Simulation summary

Q: What does r2SCAN give for Ir2Al5 [Cccm]?
A: The number of 5d electrons per iridium atom in filled states is 8.2, the centroid of the occupied Ir 5d PDOS (EF = 0) is -3.61 eV, the number of 3p electrons per aluminum atom in filled states is 2.1 and the centroid of the occupied Al 3p PDOS (EF = 0) is -4.61 eV.

Q: What does r2SCAN give for a self-trapped electron in sodium ditellurite [No. 15]?
A: The trapping energy is 0.99 eV, the level position below the CBM is 2.68 eV, the lattice distortion energy is 1.69 eV and the activation energy for hopping is 0.44 eV.

Q: What does PBEsol give for L12 TiCo3?
A: The mean density of states in a window of roughly ±0.2 eV centred on EF is 1.317 states/eV per atom, the average vF is 2.283 10⁵ m/s, the spin polarization around the Fermi energy is -45.12 % and the largest atomic spin magnetic moment is 0.988 Bohr magnetons.

Task: estimate the r2SCANh result for AgIn(SeO4)2 [No. 12].
Answer: enthalpy of formation -0.9 eV/atom